First-principles data

ScMo2 (P63/mmc) was studied in r²SCAN, where its ε″ (interband, 3 eV) equals 19 and its ε″ (interband, 5 eV) equals 13. a Sn$_2$NiF$_6$(10$\bar{1}$0) slab (P$\bar{3}$) (5.1 Å film) was studied in PBEsol, where its net magnetic moment μ equals 0.22 Bohr magnetons per atom. CaZr(AsO$_4$)$_2$ (C2/m) was studied in r²SCAN shifted to the HSE06 gap, where its n (E ∥ b, λ = 589 nm) equals 1.76, its refractive index at 589 nm for light polarized at 13° to a equals 1.79 and its index of refraction at 589 nm for light polarized 13° from the c-axis equals 1.80. ZrVS4 (C2/m) was studied in r²SCAN+rVV10, where its Zr 4d partial density of states at the Fermi level per eV per Zr atom equals 0.091, its V 3d partial density of states at the Fermi level per eV per V atom equals 0.93 and its S 3p partial density of states at the Fermi level per eV per S atom equals 0.16.